SevenNet-l3i5 (machine-learned potential) gives PtZn₇ (Fm3̄m, cubic) a conventional cell volume of 475.4 Å³ and a number of atoms in the cell of 32.